{"compound": "PbBiVO5", "space_group": "P-1", "method": "AMSET without the carriers' screening of phonons (r2SCAN's bands fitted to HSE06's, with spin-orbit coupling)", "POP share of the total electron scattering rate at 900 K (pure crystal) [%]": 93, "AMSET peak σS² along the most favourable axis divided by σS² along the least favourable axis at equal n-type doping and 900 K": 2.2, "peak n-type thermoelectric power factor S²σ at 900 K along the most favorable axis, from AMSET [μW/(cm K²)]": 1.3, "AMSET n-type conductivity at 900 K for n = 10¹⁹ cm⁻³ [S/cm]": 0.00, "electron mobility at n = 10¹⁹ cm⁻³ and 900 K (AMSET) [cm2/V·s]": 0.0}